Simulation summary

cubic calcium phosphide (Ca₃P₂) (#206), 300 K / r2SCAN+rVV10 / frequency below which heat is carried (50%) 47 cm-1 / frequency below which heat is carried (90%) 133 cm-1
tetragonal RhFeMgO₄ (#91), 300 K / r2SCAN+U / frequency below which heat is carried (50%) 72 cm-1 / frequency below which heat is carried (90%) 121 cm-1
AgAu2O4 (I41/a), at 300 K / DFT (r2SCAN) / frequency below which heat is carried (50%) 51 cm-1 / frequency below which heat is carried (90%) 129 cm-1
orthorhombic HfCrCuS₄ (#74), 600 K / DFT (r2SCAN) / frequency below which heat is carried (50%) 38 cm-1 / frequency below which heat is carried (90%) 129 cm-1
K2LiAlH6 (R-3m), at 300 K / DFT (r2SCAN) / frequency below which heat is carried (50%) 64 cm-1 / frequency below which heat is carried (90%) 119 cm-1
orthorhombic ZrInAgS₄ (#74), 300 K / DFT (r2SCAN) / frequency below which heat is carried (50%) 33 cm-1 / frequency below which heat is carried (90%) 139 cm-1
CoGeTeO6 (P-31c), at 300 K / r2SCAN+U / frequency below which heat is carried (50%) 79 cm-1 / frequency below which heat is carried (90%) 213 cm-1
trigonal LaLi₃As₂ (#164), 600 K / DFT (r2SCAN) / frequency below which heat is carried (50%) 56 cm-1 / frequency below which heat is carried (90%) 124 cm-1
rhombohedral NbIr₃Ba₄O₁₂ (#166), 600 K / DFT (r2SCAN) / frequency below which heat is carried (50%) 60 cm-1 / frequency below which heat is carried (90%) 242 cm-1
LiFe(PO4)(OH) (P-1), at 600 K / r2SCAN+U / frequency below which heat is carried (50%) 78 cm-1 / frequency below which heat is carried (90%) 189 cm-1
orthorhombic SnCa₂S₄ (#62), 600 K / r2SCAN+rVV10 / frequency below which heat is carried (50%) 38 cm-1 / frequency below which heat is carried (90%) 112 cm-1
rhombohedral Ba₃SeF₃ (#148), 300 K / r2SCAN+rVV10 / frequency below which heat is carried (50%) 29 cm-1 / frequency below which heat is carried (90%) 67 cm-1